Simulation summary

- Ti₃Co₂Cd in Fd3̄m, no. 227: r²SCAN conventional cell volume (Z = 16) 1453 Å³